Calculated properties

Q: What does r²SCAN give for Ag3InSr (Imma)?
A: The Bader volume averaged over Sr sites is 20.7 Å³, the Bader volume averaged over Ag sites is 25.1 Å³ and the Bader volume averaged over In sites is 25.2 Å³.

Q: What does r²SCAN give for the 151Eu Mössbauer spectrum of As2EuNi (Cmcm)?
A: The Eu Mössbauer isomer shift with respect to EuF3 is -10.1 mm/s, the eQV_zz(Eu) is 4.11 mm/s, the electric field gradient (EFG) Vzz at europium nuclei is 3.27 ×10²¹ V/m² and the Eu quadrupolar asymmetry parameter ηQ is 0.38.